Compound  Space group  Functional  Result
BaRhAuSb2  P4/nmm, tetragonal  r²SCAN+rVV10  colour CIELAB (L*) 71; colour CIELAB (a*) 5; colour CIELAB (b*) 2; colour CIELAB (C*) 5
MnRh4Al5  P4/mmm, tetragonal  DFT-r2SCAN  colour CIELAB (L*) 74; colour CIELAB (a*) 3; colour CIELAB (b*) 3; colour CIELAB (C*) 4
Mg4IrCu  I422, tetragonal  DFT-r2SCAN  colour CIELAB (L*) 82; colour CIELAB (a*) 0.00
Sc6MoAs2  P-62m, hexagonal  DFT-r2SCAN  colour CIELAB (L*) 75; colour CIELAB (a*) 7; colour CIELAB (b*) 6; colour CIELAB (C*) 9
Fe4CoRh3  P4/mmm  DFT-r2SCAN  colour CIELAB (L*) 79; colour CIELAB (a*) 0.00; colour CIELAB (b*) -4; colour CIELAB (C*) 4
Mg3Ni2Si3  Cmcm, orthorhombic  DFT-r2SCAN  colour CIELAB (L*) 77; colour CIELAB (a*) 5; colour CIELAB (b*) 4; colour CIELAB (C*) 6
NbNiSe5  Cmcm, orthorhombic  r²SCAN+rVV10  colour CIELAB (L*) 74; colour CIELAB (a*) -1; colour CIELAB (b*) 12; colour CIELAB (C*) 12
Ba2Au4AlSn3  P-4m2, tetragonal  DFT-r2SCAN  colour CIELAB (L*) 79; colour CIELAB (a*) -2; colour CIELAB (b*) 5; colour CIELAB (C*) 6